rhombohedral Al2Zn2SrGe2 [R-3m]
functional: DFT (r2SCAN)
enthalpy of formation: -0.14 eV atom⁻¹

hexagonal Cm(OH)3 [P63/m]
functional: DFT (r2SCAN)
enthalpy of formation: -2.00 eV atom⁻¹

cubic TaBiBa2O6
functional: DFT (r2SCAN)
enthalpy of formation: -2.75 eV atom⁻¹

orthorhombic GaIr2YCa [Imm2]
functional: SCAN
remark: doubtful: it includes the strain energy of another functional's geometry
enthalpy of formation: -0.84 eV atom⁻¹